Calculated properties

* barium tin tetrafluoride in Amm2: DFT (r2SCAN) electron density-of-states effective mass 0.59 m_e, conduction-band effective DOS at 300 K 1.1e+19 cm⁻³, energy of the next conduction band above the lowest one 2.63 eV, m_h* 2.2 m_e, density of states effective mass of holes 2.6 m_e, 300 K effective density of valence-band states N_V 1.1e+20 cm⁻³